Computed values

Calculations on TaPdPt₆ intermetallic (P4/mmm, no. 123) with DFT (r2SCAN) yield a shortest Pt–Pt bond length of 2.75 Å, a d_NN(Ta–Pt) of 2.76 Å and a d_NN(Pd–Pt) of 2.80 Å.

Calculations on cesium tin tantalum sulfide (CsSnTaS₅) (P1̄, no. 2) with r²SCAN+rVV10 yield a d_NN(Ta–S) of 2.31 Å, a d_NN(Sn–S) of 2.37 Å and a d_NN(Cs–S) of 3.51 Å.